Simulation summary

According to PBEsol, Sn5Si3C2 (R3m) has a lowest optical phonon at the zone centre (negative if imaginary) of -25.20 cm⁻¹.